Computed values

- BeCN<sub>2</sub> (I-4m2): r²SCAN molar heat capacity at constant volume at 50 K 2.8 J/(mol K), molar heat capacity at constant volume at 100 K 12.4 J/(mol K), molar heat capacity at constant volume at 200 K 36.0 J/(mol K), molar heat capacity at constant volume at 298 K 53.2 J/(mol K), molar heat capacity at constant volume at 600 K 78.0 J/(mol K), molar heat capacity at constant volume at 1000 K 89.2 J/(mol K)
- SrGeF<sub>6</sub> (R-3): r²SCAN molar heat capacity at constant volume at 50 K 44.0 J/(mol K), molar heat capacity at constant volume at 100 K 84.0 J/(mol K), molar heat capacity at constant volume at 200 K 136.8 J/(mol K), molar heat capacity at constant volume at 298 K 163.2 J/(mol K), molar heat capacity at constant volume at 600 K 188.8 J/(mol K), molar heat capacity at constant volume at 1000 K 195.2 J/(mol K)
- Al<sub>9</sub>Co<sub>2</sub> (P2<sub>1</sub>/c): r²SCAN molar heat capacity at constant volume at 50 K 28 J/(mol K), molar heat capacity at constant volume at 100 K 110 J/(mol K), molar heat capacity at constant volume at 200 K 207 J/(mol K), molar heat capacity at constant volume at 298 K 240 J/(mol K), molar heat capacity at constant volume at 600 K 265 J/(mol K), molar heat capacity at constant volume at 1000 K 271 J/(mol K)
- Ba<sub>7</sub>TiB<sub>6</sub>O<sub>18</sub> (R-3): r²SCAN molar heat capacity at constant volume at 50 K 141 J/(mol K), molar heat capacity at constant volume at 100 K 298 J/(mol K), molar heat capacity at constant volume at 200 K 461 J/(mol K), molar heat capacity at constant volume at 298 K 554 J/(mol K), molar heat capacity at constant volume at 600 K 698 J/(mol K), molar heat capacity at constant volume at 1000 K 755 J/(mol K)